Formula; Symmetry; System; Functional; Remark; Result
2H-SiC; P63mc; -; r2SCAN meta-GGA; signs depend on the cell's orientation; "ionic Pockels coefficient r33 0.82 pm/V; ionic Pockels coefficient r51 -0.24 pm/V; ionic Pockels coefficient r13 -0.41 pm/V"
NH4BeF3 (ammonium trifluoroberyllate); P2_1/c, no. 14; -; r2SCAN+rVV10; has imaginary modes; "maximum phonon frequency 3519 1/cm; maximum longitudinal phonon frequency at the Gamma point 3519 1/cm"
CsTlPaCl6; P-31c, no. 163; -; r2SCAN+rVV10; -; "principal component of the electric field gradient at the cesium site 3.43 ×10²¹ V/m²; (Vxx − Vyy)/Vzz at the Cs site 0.00; magnitude of the Cs quadrupole coupling constant 0.284 MHz; highest NQR transition frequency for Cs 0.061 MHz; principal component of the electric field gradient at the thallium site 10.2 ×10²¹ V/m²; (Vxx − Vyy)/Vzz at the Tl site 0.00"
SrGe2; P-3m1; -; r2SCAN meta-GGA; -; "ε1 at 633 nm 18; imaginary dielectric function ε2(633 nm) 17"
Fe6AlSi5; Immm; -; r2SCAN meta-GGA; -; "dip position in the reflection spectrum 450 nm; reflectance at the dip 43 %"
NaTbO2; I4_1/amd, no. 141; -; HSE06 hybrid DFT; 4f levels left out; calculated energy gap 5.63 eV
Mg8Mn; I4/mmm; -; r2SCAN meta-GGA; -; "absorptive part of the interband relative permittivity at 0.5 eV 118; absorptive part of the interband relative permittivity at 0.75 eV 86; absorptive part of the interband relative permittivity at 1 eV 53; absorptive part of the interband relative permittivity at 1.25 eV 32; absorptive part of the interband relative permittivity at 1.5 eV 27; absorptive part of the interband relative permittivity at 2 eV 13"
ScInS2; R-3m, no. 166; -; HSE06 hybrid DFT; -; "electron Fermi-surface complexity factor calculated with the HSE06 hybrid functional 3.2; smallest principal electron effective mass (HSE06) 0.65 mₑ; maximum eigenvalue of the electron effective mass tensor at the HSE06 level 0.71 mₑ; smallest HSE06 direct gap between the first and second conduction bands near the band edge 0.55 eV; assured Fermi surface complexity factor for electrons from HSE06 3.2; assured HSE06 electron DOS effective mass 1.50 mₑ"
RaBiO2I; Cmcm; (010) surface; r2SCAN+rVV10; may be polar; E_surf 1.03 J/m^2
YCu2Zn5; Immm, no. 71; -; r2SCAN meta-GGA; -; formation energy -0.23 eV per atom
Fe5Pb; P-3m1, no. 164; -; DFT-LDA; -; "DOS within ~0.2 eV of EF 0.717 states/eV per atom; spin polarization around the Fermi energy -29.79 %; max. atomic spin moment ms 2.520 Bohr magnetons"
BaAl2O(BO3)2 (10-14); R32, no. 155; outermost layer AlO, subsurface O, from the bulk band edges; HSE06 hybrid DFT; -; VBM depth below vacuum 7.29 eV
B3N2As (100); I-4m2, no. 119; film thickness 7.1 Å; DFT (PBEsol); -; calculated energy gap 0.00 eV
Mn2B (dimanganese boride); Fddd, no. 70; (010) surface plane, film thickness 7.1 Å; DFT (PBEsol); -; E_surf 3.92 J/m^2
KBH4; P42/nmc; Ba on K's site; r2SCAN with HSE06 band edges; -; "ZPL for capture of a valence-band hole (initial charge state 0) 6.18 eV; dFC (hole capture, initial charge state 0) 0.44 eV; mean phonon energy Eph for capture of a hole by the 0 charge state 95 meV; HR factor S, lower limit (h⁺ capture, charge state 0) 4.6; classical energy barrier for hole capture by multiphonon emission at charge 0 18.80 eV; vertical emission energy for radiative hole capture by the 0 state 5.74 eV"
Ba2HI2F; P-4m2, no. 115; temp. 600 K; r2SCAN+rVV10; -; "median mean free path of heat-carrying phonons 5.9 nm; median group velocity vg of the heat carriers 1.6 km s⁻¹; τ_median of heat-conducting phonons 3.5 ps"